Calculated properties

## VO(OH)2 (Amm2)
r²SCAN+D4 results
conventional cell volume: 199.7 Å³
number of formula units Z: 4

## HfSnTi₂O₈ (C2, No. 5)
SevenNet-0+D3(BJ) (machine-learned potential) results
conventional cell volume: 255.2 Å³
number of formula units Z: 2

## Ti₂InC MAX phase
rev-vdW-DF2 results
unit cell volume (8 atoms): 119.4 Å³
volume per atom: 14.92 Å³

## Na₃Tl(PO₄)₂ (C2/m, No. 12)
DFT (r2SCAN) results
volume of the unit cell (28 atoms): 340.5 Å³

## FeCo₃Ge (Cmcm, No. 63)
SevenNet-l3i5 (machine-learned potential) results
unit cell volume (Z = 4): 230.1 Å³

## La2PtZn (Amm2)
r²SCAN+SOC results
unit cell volume (Z = 2): 210.7 Å³

## NbTi₃O₈ (C2/m, No. 12)
DFT-PBEsol results
cell volume (24 atoms): 257.0 Å³

## MnFe₃PtNi₃ (Imm2, No. 44)
DFT (r2SCAN) results
volume of the unit cell: 195.1 Å³
number of formula units Z: 2